DFT results

According to r²SCAN, rhombohedral CaPdAu<sub>2</sub> in #166 has an interband ε<sub>2</sub> at 0.5 eV of 75, an interband ε<sub>2</sub> at 0.75 eV of 57, an interband ε<sub>2</sub> at 1 eV of 34, an interband ε<sub>2</sub> at 1.25 eV of 23, an interband ε<sub>2</sub> at 1.5 eV of 19 and an interband ε<sub>2</sub> at 2 eV of 14. According to r²SCAN, hexagonal Nb<sub>12</sub>P<sub>7</sub> in #174 has an interband ε<sub>2</sub> at 0.5 eV of 81, an interband ε<sub>2</sub> at 0.75 eV of 60, an interband ε<sub>2</sub> at 1 eV of 55, an interband ε<sub>2</sub> at 1.25 eV of 51, an interband ε<sub>2</sub> at 1.5 eV of 37 and an interband ε<sub>2</sub> at 2 eV of 28. According to r²SCAN, tetragonal YTaFe in #129 has an interband ε<sub>2</sub> at 0.5 eV of 33, an interband ε<sub>2</sub> at 0.75 eV of 20, an interband ε<sub>2</sub> at 1 eV of 24, an interband ε<sub>2</sub> at 1.25 eV of 25, an interband ε<sub>2</sub> at 1.5 eV of 29 and an interband ε<sub>2</sub> at 2 eV of 19. According to r²SCAN, tetragonal CaPd<sub>4</sub>Bi<sub>2</sub> in #136 has an interband ε<sub>2</sub> at 3 eV of 8.2 and an interband ε<sub>2</sub> at 5 eV of 5.0. At the r²SCAN level, tetragonal Sr<sub>3</sub>MgGa<sub>2</sub> in #123 shows an interband ε<sub>2</sub> at 3 eV of 5.2 and an interband ε<sub>2</sub> at 5 eV of 3.6. According to r²SCAN, orthorhombic NbRh<sub>2</sub> in #62 has an interband ε<sub>2</sub> at 0.5 eV of 85, an interband ε<sub>2</sub> at 0.75 eV of 68, an interband ε<sub>2</sub> at 1 eV of 49, an interband ε<sub>2</sub> at 1.25 eV of 42, an interband ε<sub>2</sub> at 1.5 eV of 40 and an interband ε<sub>2</sub> at 2 eV of 33. At the r²SCAN level, rhombohedral SrIrAl<sub>2</sub> in #166 shows an interband ε<sub>2</sub> at 0.5 eV of 0.10, an interband ε<sub>2</sub> at 0.75 eV of 4.3, an interband ε<sub>2</sub> at 1 eV of 18, an interband ε<sub>2</sub> at 1.25 eV of 29, an interband ε<sub>2</sub> at 1.5 eV of 19 and an interband ε<sub>2</sub> at 2 eV of 10. According to r²SCAN, tetragonal LaPt<sub>2</sub>CuAl in #119 has an interband ε<sub>2</sub> at 3 eV of 12 and an interband ε<sub>2</sub> at 5 eV of 6.2. At the r²SCAN+rVV10 level, hexagonal Ba<sub>2</sub>AgAuAs<sub>2</sub> in #187 shows an interband ε<sub>2</sub> at 3 eV of 10 and an interband ε<sub>2</sub> at 5 eV of 7.3. According to r²SCAN, orthorhombic YPd<sub>2</sub>Cu<sub>2</sub>Ag in #44 has an interband ε<sub>2</sub> at 0.5 eV of 23, an interband ε<sub>2</sub> at 0.75 eV of 36, an interband ε<sub>2</sub> at 1 eV of 50, an interband ε<sub>2</sub> at 1.25 eV of 43, an interband ε<sub>2</sub> at 1.5 eV of 31 and an interband ε<sub>2</sub> at 2 eV of 21. At the r²SCAN level, tetragonal MgNi<sub>2</sub>Si<sub>2</sub> in #139 shows an interband ε<sub>2</sub> at 0.5 eV of 44, an interband ε<sub>2</sub> at 0.75 eV of 44, an interband ε<sub>2</sub> at 1 eV of 38, an interband ε<sub>2</sub> at 1.25 eV of 40, an interband ε<sub>2</sub> at 1.5 eV of 28 and an interband ε<sub>2</sub> at 2 eV of 13. According to r²SCAN, Sr2PtGa3 in Fmmm has an interband ε<sub>2</sub> at 0.5 eV of 91, an interband ε<sub>2</sub> at 0.75 eV of 44, an interband ε<sub>2</sub> at 1 eV of 22, an interband ε<sub>2</sub> at 1.25 eV of 19, an interband ε<sub>2</sub> at 1.5 eV of 21 and an interband ε<sub>2</sub> at 2 eV of 7.7. According to r²SCAN, orthorhombic MgAg<sub>6</sub>In in #38 has an interband ε<sub>2</sub> at 3 eV of 4.3 and an interband ε<sub>2</sub> at 5 eV of 3.6. According to r²SCAN, orthorhombic Sc<sub>2</sub>Cu<sub>3</sub> in #43 has an interband ε<sub>2</sub> at 0.5 eV of 131, an interband ε<sub>2</sub> at 0.75 eV of 73, an interband ε<sub>2</sub> at 1 eV of 46, an interband ε<sub>2</sub> at 1.25 eV of 34, an interband ε<sub>2</sub> at 1.5 eV of 23 and an interband ε<sub>2</sub> at 2 eV of 11. According to r²SCAN, cubic Ti<sub>7</sub>GaN<sub>2</sub> in #225 has an interband ε<sub>2</sub> at 0.5 eV of 48, an interband ε<sub>2</sub> at 0.75 eV of 35, an interband ε<sub>2</sub> at 1 eV of 35, an interband ε<sub>2</sub> at 1.25 eV of 22, an interband ε<sub>2</sub> at 1.5 eV of 24 and an interband ε<sub>2</sub> at 2 eV of 19. At the r²SCAN level, rhombohedral Y<sub>3</sub>Zr<sub>3</sub>NbN<sub>8</sub> in #166 shows an interband ε<sub>2</sub> at 0.5 eV of 8.5, an interband ε<sub>2</sub> at 0.75 eV of 3.0, an interband ε<sub>2</sub> at 1 eV of 4.6, an interband ε<sub>2</sub> at 1.25 eV of 3.0, an interband ε<sub>2</sub> at 1.5 eV of 1.4 and an interband ε<sub>2</sub> at 2 eV of 0.64.